DFT results

[r2SCAN] Y₂Ni₂Zn [#15]: reflectivity for light of wavelength 450 nm = 56 %, reflectivity for light of wavelength 550 nm = 56 %, reflectivity for light of wavelength 633 nm = 58 %, reflectivity for light of wavelength 650 nm = 58 %
[r2SCAN] RbK₃Cu₁₂Se₈ [#166]: cell volume per atom = 24.3 A^3/atom
[r2SCAN] Ti₂Fe₂IrPtGa₂ [#115]: density of states at the Fermi level = 0.27 per eV per atom
[r2SCAN] Sr₂Pd(100) slab [#140], 3.7 Å film: average nearest-neighbor distance = 2.873 Å, slab thickness d between the centres of the outermost atoms = 2.488 Å, minimum atomic pair distance r_min = 2.873 Å
[EAM (force field)] AgPt₂Cu [#47]: lowest zone-centre optic mode frequency (negative when imaginary) = 71.01 1/cm
[r2SCAN] ScRh2Zn [P4/mmm]: (ρλ)_max (worst transport axis) = 15.0 ×10⁻¹⁶ Ω m²
[r2SCAN] Mg₃CuAu₂ [#65]: DOS at E_F with SOC = 0.29 per eV per atom
[r²SCAN with HSE06 band edges] TbTaO₄ [#15], Tb monovacancy (remark: 4f levels left out): (2-/3-) charge transition level above the VBM = 1.38 eV, (2-/3-) charge transition level below the CBM = 4.32 eV
[r²SCAN+rVV10 shifted to the HSE06 gap] CsLiY₂S₄ [#63]: long-wavelength index of refraction = 2.23, ion-clamped dielectric constant = 4.99, refractive index n (λ = 589 nm) = 2.34, zero-frequency electronic birefringence Δn(0) = 0.039, birefringence at a wavelength of 589 nm = 0.052, Abbe number V_d = 15
[r²SCAN+rVV10 with HSE06 band edges] ilmenite-type TiSnO₃, O self-interstitial (remark: further charges may be stable): ZPL energy for hole capture by the -1 charge state = 1.12 eV, reorganization energy for hole capture by the q = -1 defect = 0.97 eV, ⟨ħω⟩ (h⁺ capture, initial q = -1) = 41 meV, lower limit of the Huang-Rhys parameter for hole capture at q = -1 = 23.6, classical hole capture barrier (q = -1) = 0.01 eV
[r2SCAN] Co₅NiPt₆ [#71]: magnetization = 0.99 T, spin polarization at E_F = -59 %
[HSE06] Cd₅PoS₄ [#119]: calculated direct gap E_g^dir = 0.74 eV, calculated band gap with SOC = 0.06 eV, calculated lowest direct bandgap including spin-orbit interaction = 0.06 eV
[r2SCAN] ScCoBi [#216]: average on-site plus induced spin moment μ_s per Co = 0.91 μB
[r²SCAN+rVV10] K₂NaInI₄ [#10], +1.5% uniaxial strain along [010]: calculated energy gap = 3.00 eV
[r²SCAN shifted to the HSE06 gap] Rb₃BiCd₂O₆ [#12]: long-wavelength index of refraction = 1.98, ion-clamped dielectric constant = 3.91, refractive index n (λ = 589 nm) = 2.05, zero-frequency electronic birefringence Δn(0) = 0.075, birefringence at a wavelength of 589 nm = 0.083, direct absorption onset at α = 1 μm⁻¹ = 3.09 eV
[r²SCAN+rVV10] Ca2SbF [Cmce], (110) surface, ending in F over Ca, from the bulk band edges: surface electron affinity χ = 1.99 eV